Formula & Space group & Method & Hyperbolic spectral bandwidth Δ(ħω) [eV] & Average imaginary part of the interband relative permittivity (800–2500 nm) \\
\hline
ScMg2Cu & Cmcm & DFT-r2SCAN & 0.00 & 48 \\
La10Al5Br4 & I4/mcm & r²SCAN+rVV10 & 0.00 & 30 \\
Y$_{2}$NiZn$_{16}$ & R3m & DFT-r2SCAN & 0.00 & 50 \\
BaMg$_{5}$ & P6/mmm & DFT-r2SCAN & 0.00 & 35 \\
ordered NiTe$_{0.5}$Se$_{0.5}$ & Amm2 & DFT-r2SCAN & 0.00 & 40 \\
Rh$_{5}$AuIn$_{4}$ & P4/mmm & DFT-r2SCAN & 0.00 & 33 \\
Mo4GaSiC2 & P-6m2 & DFT-r2SCAN & 0.00 & 33 \\
Mg6ZnSb & Amm2 & DFT-r2SCAN & 0.00 & 76 \\
Pd$_{8}$AsTe$_{2}$ & C2/m & DFT-r2SCAN & 0.00 & 33 \\
Ca2Rh4PdAs3 & P-4m2 & DFT-r2SCAN & 0.00 & 33 \\
Pt$_{2}$CuSi$_{4}$ & R-3m & DFT-r2SCAN & 0.00 & 26 \\
Mg$_{6}$Pd$_{2}$Zn & P-3m1 & DFT-r2SCAN & 0.00 & 37 \\
YScPd$_{14}$ & P4/mmm & DFT-r2SCAN & 0.00 & 45 \\
Sr$_{2}$Au$_{3}$GaAl$_{4}$ & P-4m2 & DFT-r2SCAN & 0.00 & 31 \\
Mg$_{5}$Sn$_{6}$ & Immm & DFT-r2SCAN & 0.00 & 42 \\
YHfCu2Ga2 & P-6m2 & DFT-r2SCAN & 0.00 & 32 \\
MgAg$_{4}$ & Immm & DFT-r2SCAN & 0.00 & 23 \\
Y$_{3}$Ni$_{4}$Si$_{4}$ & Immm & DFT-r2SCAN & 0.00 & 35 \\
Ba2Mg3Ag & R-3m & DFT-r2SCAN & 0.00 & 36 \\
CaNi$_{3}$Si$_{2}$ & C2/m & DFT-r2SCAN & 0.00 & 39 \\
PdPt$_{7}$Si$_{2}$ & I4/mmm & DFT-r2SCAN & 0.00 & 45 \\
Y3Au2Zn & P4/mmm & DFT-r2SCAN & 0.00 & 37 \\
BaLaMg$_{2}$ & P4/mmm & DFT-r2SCAN & 0.00 & 30 \\
Fe$_{2}$PtGa & P4/mmm & DFT-r2SCAN & 0.00 & 39 \\